DFT results

DFT-r2SCAN run on ReCa2H6 (space group Fm-3m) finished: volume of the conventional unit cell = 392.4 Å³, number of atoms in the cell = 36
DFT-HSE06 run on MnFeBaP2 (space group I-4m2) (remark: doubtful: this method may have relaxed the cell to another structure than the given one) finished: conventional cell volume (Z = 2) = 212.0 Å³, volume per atom = 21.20 Å³
r²SCAN+D3(BJ) run on corundum-type indium oxide finished: volume of the conventional unit cell (hexagonal axes) = 379.7 Å³, number of formula units Z = 6
PET-MAD-S 1.6 (machine-learned potential) run on Nb6CN5 (space group P2/m) finished: unit cell volume (Z = 1) = 131.5 Å³
r²SCAN+rVV10 run on ThCN (space group C2/m) finished: cell volume = 201.4 Å³, number of formula units Z = 4
r²SCAN+rVV10 run on NaKS2 (space group P-62m) finished: unit cell volume = 313.1 Å³, number of atoms in the cell = 12
WC run on lithium nitride (Li3N) (space group Pm-3m) finished: volume of the unit cell (Z = 1) = 59.25 Å³
WC run on potassium hexafluoroarsenate (KAsF6) (space group R-3) finished: unit-cell volume (hexagonal axes, Z = 3) = 357.4 Å³
PET-OMAD-S (machine-learned potential) run on Ga3BN3P (space group P3m1) finished: cell volume = 92.31 Å³, number of atoms in the cell = 8, volume per atom = 11.54 Å³
r²SCAN+rVV10 run on Na5(BrO3)4F·2H2O (space group I4) finished: conventional cell volume = 856.2 Å³, number of atoms in the cell = 56
DFT (LDA) run on tungsten disilicide (WSi2) (space group Fm-3m) finished: unit cell volume (Z = 4) = 194.9 Å³
r²SCAN+rVV10 run on CoDyB (space group P4/nmm) finished: cell volume V (Z = 2) = 92.40 Å³
r²SCAN+rVV10 run on C18H32CdN6O8 (space group C2) finished: cell volume V (130 atoms) = 1196 Å³
DFT-r2SCAN run on Li2PaO3 (space group Cmmm) finished: unit cell volume (Z = 2) = 156.0 Å³
r²SCAN+U run on TiGaSc2O6 (space group P1) finished: unit cell volume = 333.0 Å³, number of atoms in the cell = 30, volume per atom = 11.10 Å³
r²SCAN+rVV10 run on In2AgTe3At (space group Cm) finished: unit cell volume (14 atoms) = 511.3 Å³
DFT-r2SCAN run on Al4Cu5Pt (space group P3m1) finished: unit-cell volume (10 atoms) = 135.2 Å³
MACE-MPA-0 (machine-learned potential) run on Mg3ZrCu4 (space group R-3m) finished: conventional cell volume (hexagonal axes) = 386.5 Å³, number of atoms in the cell = 24
vdW-DF2 run on TaWS3Se (space group Pm) finished: conventional cell volume (Z = 1) = 130.0 Å³
DFT-PBEsol run on ZnAuCaSr (space group Amm2) finished: conventional cell volume = 216.5 Å³, number of formula units Z = 2
PBE0 run on strontium sulfide (SrS) (space group R3m) finished: unit-cell volume (hexagonal axes) = 331.6 Å³, number of atoms in the cell = 12
r²SCAN+U run on yttrium nickelate (YNiO3) (space group R-3) finished: cell volume V (hexagonal axes) = 315.3 Å³, number of atoms in the cell = 30
LAK run on Ti (space group Fm-3m) finished: unit cell volume = 72.79 Å³, number of atoms in the cell = 4
optB88-vdW run on ReTa2NbSe8 (space group P3m1) finished: unit cell volume (12 atoms) = 271.5 Å³, volume per atom = 22.63 Å³